DFT results

According to GW (G0W0@r2SCAN), stillwellite-type strontium borophosphate has a calculated bandgap of 8.96 eV. At the HSE06 level, Sn4Si7C (space group Pm, no. 6) shows a density of electronic states g(E) within roughly 0.4 eV on either side of the Fermi level of 0.082 states/eV per atom. At the HSE06 level, Sc5AsS4 (space group Immm) shows a ΔEf of -1.95 eV atom⁻¹. According to r2SCAN+U, Ca4MnO5 (space group I4/m) has an elastic tensor component C11 of 230 GPa, an elastic tensor component C12 of 76.3 GPa, an elastic tensor component C13 of 66.7 GPa, an elastic tensor component C33 of 230 GPa, an elastic tensor component C44 of 78.1 GPa and an elastic tensor component C66 of 77.3 GPa. According to PBEsol, NaCuS (space group P63/mmc) has an atomic volume of 17.6 A^3/atom. At the PET-MAD-S 1.6+D3(BJ) (machine-learned potential) level, Ca3SeC3 (space group P-6m2, no. 187) shows a modulus of rigidity (Hill average) of 37.19 GPa, an isotropic Young's modulus in the Voigt–Reuss–Hill (VRH) scheme of 93.55 GPa, a second-order elastic constant C11 of 117.9 GPa, a second-order elastic constant C12 of 59.20 GPa, a second-order elastic constant C13 of 23.90 GPa and a second-order elastic constant C33 of 131.2 GPa. According to r2SCAN, La5MgS8 (space group I-4) has an average QTAIM charge of La of 1.84 e, an average QTAIM charge of Mg of 1.70 e and an average QTAIM charge of S of -1.36 e. According to r2SCAN, Ni4Pd5 (space group Immm, no. 71) has an average QTAIM charge of Ni of 0.28 e and an average QTAIM charge of Pd of -0.23 e. According to r2SCAN+U, V4O5F7 (space group P1) has a distance between the nearest vanadium and oxygen atoms of 1.60 angstrom and a distance between the nearest vanadium and fluorine atoms of 1.90 angstrom. At the r2SCAN level, CaMgAuIn (space group Cmc21, no. 36) shows a Ca 3d contribution to N(EF) in states per eV per Ca atom of 0.38, an Au 5d contribution to N(EF) in states per eV per Au atom of 0.053, an In 5s contribution to N(EF) in states per eV per In atom of 0.032 and an In 5p contribution to N(EF) in states per eV per In atom of 0.60. According to DD-r2SCANH with spin-orbit coupling, HgIn2O4 (space group Fd-3m, no. 227) has an Eg^dir − Eg (DD-r2SCANH) of 0.08 eV. At the r2SCAN level, strontium orthoborate (Sr3(BO3)2) (space group Pnnm, no. 58) (remark: without LO-TO splitting) shows a highest phonon wavenumber at q = 0 (without LO–TO splitting) of 1256 cm-1. According to r2SCAN+rVV10, CaY2Te4 (space group P2/m) has a 4d orbital population per Y atom (occupied states) of 1.8, a 5s orbital population per Te atom (occupied states) of 1.8, an occupied Te 5s band center relative to the valence band maximum of -10.48 eV, a 5p orbital population per Te atom (occupied states) of 4.8 and an occupied Te 5p band center relative to the valence band maximum of -2.05 eV. According to r2SCAN+rVV10, Ba2Pd (space group R3m, no. 160) has a Ba 5d contribution to N(EF) in states per eV per Ba atom of 0.44 and a Pd 4d contribution to N(EF) in states per eV per Pd atom of 0.024. At the r2SCAN with HSE06 band edges level, Li at the Sr position in SrSi7N10 (space group Pc, no. 7) (in the growth that favours it most) (remark: further charges may be stable) shows a formation energy at the VBM for charge state 0 of 3.31 eV and a formation energy at the VBM for charge state -1 of 4.38 eV. At the r2SCAN level, NiAuZn (space group I4mm) shows a DOS at the Fermi level of 0.37 per eV per atom. At the r2SCAN level, La2Rh3Al9 (space group Cmcm, no. 63) shows a plasma frequency of 2.79 eV, a √⟨v_F²⟩ of 3.52 ×10⁵ m/s, an electrical resistivity times electron MFP of 24.2 ×10⁻¹⁶ Ω m², a lowest free-carrier plasma energy of 2.10 eV, a largest principal plasma frequency of 3.28 eV and a product of resistivity and electron mean free path along the most favourable axis of 18.4 ×10⁻¹⁶ Ω m². At the r2SCAN level, Ni2Mo3Se4 (space group P-1, no. 2) shows a rigidity modulus of 28 GPa and an elastic modulus (E) of 72 GPa. According to HSE06+BSE, Al6TeSe2S3 (space group P3m1, no. 156) (on the lattice of Ga6TeSe2S3) has a median optical transition energy E_med of 5.315 eV. According to r2SCAN+rVV10, defect chalcopyrite cadmium gallium telluride (space group I-4, no. 82) has a 4d orbital population per Cd atom (occupied states) of 10, an occupied Cd 4d band center relative to the valence band maximum of -8.40 eV, a 4s orbital population per Ga atom (occupied states) of 1.1, an occupied Ga 4s band center relative to the valence band maximum of -6.90 eV, a 4p orbital population per Ga atom (occupied states) of 1.9 and a 5s orbital population per Te atom (occupied states) of 1.7. At the r2SCAN level, a-O-Ga (40 at.% Ga, balance O) (remark: a learned potential made the glass) shows a static relative permittivity of 11.30 and an ε∞ of 3.55. At the r2SCAN level, LaAsO3 (space group P21/c) (at 600 K) shows a frequency at 50% cumulative lattice thermal conductivity of 48 cm-1 and a frequency at 90% cumulative lattice thermal conductivity of 186 cm-1. According to HSE06, Sn on Ga's site next to interstitial H in InGaZnO4 (space group P2/m) (an ordered alloy) has a total magnetic moment in charge state +2 of 0 μ_B and a total magnetic moment in charge state 0 of 0 μ_B. According to r2SCAN+rVV10, NiCrTe4 (space group C2/m, no. 12) has an E_exf per unit area of 27.7 meV/Å^2. According to PBEsol, CrFe3 (space group Pm-3n) (remark: doubtful) has an atomic volume of 11.1 A^3/atom. At the r2SCAN+U level, NiAsO3 (space group R3, no. 146) shows a largest site-resolved magnetic moment of 1.70 μ_B, a magnetization of 0.00 T and an E(lowest non-FM order) − E(FM) of -1 meV per magnetic atom. At the PBEsol level, Ti4CN3 (space group P2/c, no. 13) shows a resistivity ρ at 300 K of 18.0 uOhm cm. According to r2SCAN+rVV10, ZnAlSbTe (space group R3m, no. 160) has a distance between the nearest zinc and antimony atoms of 2.60 angstrom, a distance between the nearest aluminum and antimony atoms of 2.64 angstrom and a distance between the nearest aluminum and tellurium atoms of 2.66 angstrom. At the r2SCAN+U level, Cs2NiU3O12 (space group R-3m, no. 166) shows a 5f orbital population per U atom (occupied states) of 2.4, an occupied U 5f band center relative to the valence band maximum of -2.02 eV, a 2p orbital population per O atom (occupied states) of 4.6 and an occupied O 2p band center relative to the valence band maximum of -2.22 eV. According to GW (G0W0@r2SCAN), Mg3SeS2 (space group Immm, no. 71) has a calculated bandgap of 4.22 eV. At the r2SCAN level, Rb3PuNb2O8 (space group P-3m1, no. 164) shows a magnetization of 0.22 T. According to r2SCAN+rVV10 shifted to the HSE06 gap, cadmium hypophosphite (Cd(H2PO2)2) (space group C2/c, no. 15) has a long-wavelength refractive index of 1.65, a high-frequency dielectric constant of 2.74, a RI at 589 nm of 1.67, a double refraction at long wavelengths of 0.050, a birefringence (λ = 589 nm) of 0.051 and a constringence of 55.